Simulation summary

CsLaO₂ (#194) by PET-MAD-S 1.6 (machine-learned potential) -> cell volume (8 atoms) 167.4 Å³
Ca2FeMoO6 (Fm-3m) by r2SCAN -> cell volume V 472.9 Å³, number of formula units Z 4
V₂SSeTe₂ (#8) by rVV10 -> volume of the conventional unit cell 548.0 Å³, number of formula units Z 4
C15 ScIr2 (Fd-3m) by r2SCANh -> unit cell volume 395.8 Å³, number of formula units Z 8, volume per atom 16.49 Å³